Ca1 N1 Ni1 Si1 [P4/nmm, no. 129] | r²SCAN | interband ε_2 at 0.5 eV 1.6 | interband ε_2 at 0.75 eV 9.0 | interband ε_2 at 1 eV 12 | interband ε_2 at 1.25 eV 9.2 | interband ε_2 at 1.5 eV 4.6 | interband ε_2 at 2 eV 5.8
YCuBi2 [P4/nmm] | r2SCAN+rVV10 | interband ε_2 at 3 eV 17 | interband ε_2 at 5 eV 7.4
O8 Pd6 Sc1 [Fm-3m, no. 225] | r²SCAN | interband ε_2 at 0.5 eV 1.2 | interband ε_2 at 0.75 eV 0.73 | interband ε_2 at 1 eV 1.3 | interband ε_2 at 1.25 eV 1.1 | interband ε_2 at 1.5 eV 0.28 | interband ε_2 at 2 eV 5.0
LaTaAsO [P4/nmm] | r²SCAN | interband ε_2 at 3 eV 12 | interband ε_2 at 5 eV 9.0
B4 Ca1 Hf1 Ru6 [Pmmm, no. 47] | r²SCAN | interband ε_2 at 3 eV 16 | interband ε_2 at 5 eV 8.6
Hf1 Pd1 Ti2 [P4mm, no. 99] | r²SCAN | interband ε_2 at 0.5 eV 74 | interband ε_2 at 0.75 eV 58 | interband ε_2 at 1 eV 41 | interband ε_2 at 1.25 eV 43 | interband ε_2 at 1.5 eV 39 | interband ε_2 at 2 eV 18
Al4 Ca2 Ga1 Pd3 [P-4m2, no. 115] | r²SCAN | interband ε_2 at 3 eV 4.9 | interband ε_2 at 5 eV 5.6
Co3 Fe2 [C2/m, no. 12] | r²SCAN | interband ε_2 at 0.5 eV 37 | interband ε_2 at 0.75 eV 22 | interband ε_2 at 1 eV 14 | interband ε_2 at 1.25 eV 15 | interband ε_2 at 1.5 eV 17 | interband ε_2 at 2 eV 17
Au1 Sb2 Sm1 [P4/nmm, no. 129] | r2SCAN+rVV10 | interband ε_2 at 3 eV 17 | interband ε_2 at 5 eV 7.2
Li2ZnSn [Fm-3m] | r²SCAN | interband ε_2 at 3 eV 7.5 | interband ε_2 at 5 eV 4.2
In1 Ni2 Tb2 [Cmmm, no. 65] | r²SCAN | interband ε_2 at 3 eV 12 | interband ε_2 at 5 eV 7.0
ScZrZn4 [Immm] | r²SCAN | interband ε_2 at 3 eV 9.0 | interband ε_2 at 5 eV 9.1
CrB-type ZrAl [Cmcm] | r²SCAN | interband ε_2 at 3 eV 14 | interband ε_2 at 5 eV 11
Bi1 In1 [F-43m, no. 216] | r2SCAN+rVV10 | interband ε_2 at 3 eV 13 | interband ε_2 at 5 eV 8.2
Sn4 Sr3 Zn4 [Immm, no. 71] | r²SCAN | interband ε_2 at 3 eV 15 | interband ε_2 at 5 eV 5.8
Ni1 Sn1 Zr2 [P21/m, no. 11] | r²SCAN | interband ε_2 at 3 eV 13 | interband ε_2 at 5 eV 9.9